compound; space group; method; average electronic contribution to the dielectric constant
SrAg2TiS4; I222, no. 23; DFT-r2SCAN; 8.17